r²SCAN+rVV10 predicts that BaPd2BiSb (space group P2_1/m) has an energy above hull of 0.0 meV/atom, a cohesive energy of 4.10 eV/atom, a states at Fermi level of 0.48 per eV per atom, an unenhanced Sommerfeld coefficient of 5.70 mJ/(mol K²), a density of 9.04 g/cm³ and a formation energy with spin-orbit coupling of -0.790 eV/atom.